Simulation summary

Q: What does r²SCAN give for MgZn6S6Se (space group R3m) (at 1 GPa)?
A: The mean atomic volume is 20 Å³/atom.

Task: estimate the r²SCAN result for Ag$_6$Au$_2$Al (space group C2/m, No. 12).
Answer: avg. Im ε$_{inter}$ for λ from 800 to 2500 nm 33

Task: estimate the r²SCAN result for SmRhIn$_2$ (space group Cmcm, No. 63).
Answer: single-crystal elastic constant C44 46.4 GPa, single-crystal elastic constant C55 68.3 GPa and single-crystal elastic constant C66 16.6 GPa

Task: estimate the r2SCAN+rVV10 result for La4GeAsN (space group Cmcm).
Answer: N 2p PDOS at E$_F$ (states/eV/N atom) 0.074

Task: estimate the r2SCAN+rVV10 result for RbSb$_4$F$_{13}$ (space group I4/m, No. 87).
Answer: energy above the hull (EAH) 71 meV atom⁻¹, E$_{coh}$ 3.86 eV per atom, volumetric mass density 4.78 g/cc and DFT+SOC formation energy -2.540 eV per atom

Task: estimate the HSE06 + spin-orbit coupling result for hole transport in Na$_3$LiP$_2$O$_7$ (space group C222$_1$, No. 20) (remark: The holes are so heavy that they may hop rather than move in bands, which the calculation assumes).
Answer: thermoelectric power at 300 K and a carrier density of 1e+18 cm⁻³ 738 uV/K, thermoelectric power at 300 K and a carrier density of 1e+19 cm⁻³ 540 uV/K, thermoelectric power at 300 K and a carrier density of 1e+20 cm⁻³ 344 uV/K and thermoelectric power at 300 K and a carrier density of 1e+21 cm⁻³ 161 uV/K

Q: What does r²SCAN give for a (201) slab of Mg$_2$PdO$_4$ (space group Cmmm, No. 65) (O termination above Mg$_2$PdO$_2$)?
A: The energy of filled surface states above the top of the valence band is 0.25 eV, the onset of empty surface states below the bulk CB edge is 0.65 eV and the isotropic surface stress f (tensile positive) is 1.5 N/m.

Q: What does r²SCAN give for Ti$_3$BBi (space group P6$_3$/mmc, No. 194)?
A: The size of the B NMR quadrupolar coupling C$_Q$ is 0.740 MHz, the highest ν$_{NQR}$(B) is 0.370 MHz, the electric field gradient (EFG) V$_{zz}$ at bismuth nuclei is 6.75 ×10²¹ V/m², the bismuth electric field gradient (EFG) asymmetry parameter is 0.00, the size of the Bi NMR quadrupolar coupling C$_Q$ is 68.9 MHz and the highest ν$_{NQR}$(Bi) is 11.5 MHz.

Q: What does r²SCAN give for CsCl-type LaTl (space group Pm-3m, No. 221)?
A: The R at λ = 450 nm is 53 %, the R at λ = 550 nm is 63 %, the R at λ = 633 nm is 63 % and the R at λ = 650 nm is 63 %.

Task: estimate the r²SCAN result for Mn$_4$FeGa (space group C2/m, No. 12) (spin polarisation off).
Answer: mean atomic volume 11 Å³/atom

Task: estimate the MACE-MPA-0 (machine-learned potential) result for Ca$_2$AlGaSb$_2$O$_{10}$ (space group C2, No. 5) (remark: without LO-TO splitting).
Answer: highest optical phonon frequency at Γ 813 1/cm

Task: estimate the r2SCAN+rVV10 shifted to the HSE06 gap result for PbSn$_2$Se$_2$S (space group Fmm2, No. 42).
Answer: calculated absorption onset relative to the band gap 0.01 eV, energy at which direct absorption first reaches 10 per micrometre 0.89 eV, 589 nm absorption coefficient due to k-conserving transitions 58 per μm and limiting efficiency of a 0.5-micrometre-thick solar cell based on the direct absorption spectrum 4.0 %

Q: What does GGA-PBEsol give for NiRhF6 (space group R-3) (+2.4% biaxial strain in the (0001) plane, other dimensions held)?
A: The total magnetic moment per atom is 0.4 μ_B/atom.

Task: estimate the LDA result for CsTiI$_3$ (space group P6$_3$/mmc, No. 194).
Answer: near-Fermi-level density of states (DOS, window half-width ≈ 0.2 eV) 0.780 states/eV per atom, spin polarization P close to the Fermi level 82.26 % and maximum site-projected spin moment 1.252 μB

Q: What does r2SCAN+rVV10 give for Rb2KGaSb2 (space group Ibam)?
A: The energy above the hull (EAH) is 10 meV atom⁻¹, the E$_{coh}$ is 2.40 eV per atom, the volumetric mass density is 3.77 g/cc and the DFT+SOC formation energy is -0.537 eV per atom.

Q: What does r²SCAN give for Ti$_2$W$_5$ (space group R-3m, No. 166)?
A: The electric field gradient (EFG) V$_{zz}$ at titanium nuclei is 0.95 ×10²¹ V/m², the titanium electric field gradient (EFG) asymmetry parameter is 0.00, the size of the Ti NMR quadrupolar coupling C$_Q$ is 5.69 MHz and the highest ν$_{NQR}$(Ti) is 1.22 MHz.

Q: What does HSE give for electrons trapped by the film itself in amorphous Si3N4 (remark: this method missed its lab check in oxides; a learned potential made the glass)?
A: The σ of the vertical level E − E$_V$ over sites, q = -1 → 0 is 0.46 eV and the σ of the vertical level E − E$_V$ over sites, q = -2 → -1 is 0.49 eV.

Task: estimate the r²SCAN result for Si$_2$OS$_3$ (space group P-4n2, No. 118).
Answer: calculated E$_g$ 3.2 eV

Task: estimate the r²SCAN result for CsTi$_{24}$O$_6$N$_{21}$ (space group P-31m, No. 162).
Answer: formation energy per atom -2.2 eV per atom

Q: What does r²SCAN give for Co2ZnGe2 (space group Pmmn)?
A: The formation energy per atom is 0.0 eV per atom.

Task: estimate the r²SCAN result for La2ZnPdO6 (space group P21/c) (at 600 K).
Answer: κ$_L$,a 2.3 W m⁻¹ K⁻¹, lattice contribution to the b-axis thermal conductivity 1.9 W m⁻¹ K⁻¹ and c-axis phonon thermal conductivity k$_{ph}$ 2.4 W m⁻¹ K⁻¹

Task: estimate the HSE03 result for gamma-MoC (space group P-6m2, No. 187) (biaxial ε$_∥$ = +2%, (0001) plane).
Answer: lowest Γ-point phonon frequency excluding acoustic modes (imaginary reported as negative) 519.5 1/cm

Q: What does HSE06+BSE give for Sr$_2$AlTaO$_6$ (space group Fm-3m, No. 225) (fixed Ba$_2$AlTaO$_6$ cell)?
A: The binding energy of the first direct exciton is 0.819 eV and the BSE refractive index at 589 nm is 2.140.

Q: What does r²SCAN give for FeTh$_2$Se$_5$ (space group C2/c, No. 15)?
A: The shear modulus is 29.7 GPa, the Young's modulus is 78.6 GPa, the Poisson's ratio σ is 0.33, the volumetric mass density is 7.70 g/cc, the incompressibility K is 73.9 GPa and the elastic anisotropy index Aᵁ is 0.68.